{"formula": "anti-ThCr2Si2-type Er₂BiO₂", "sg": "I4/mmm", "xc": "LDA+U", "volume of the unit cell [Å³]": 186.0, "number of formula units Z": 2}
{"formula": "Pb2TeS", "sg": "P4/mmm", "xc": "DFT-PBE", "cell volume [Å³]": 126.6, "number of formula units Z": 1}